Simulation summary

r2SCAN+rVV10 predicts that Fm-3m NaBr(100) on I4mm Pb2ZrTiO6(110) [perovskite (100)] has an ideal work of separation of 0.961 J/m2, a shortest nearest-neighbor distance across the interface of 2.59 Å and a dipole potential step across the interface of 1.16 eV.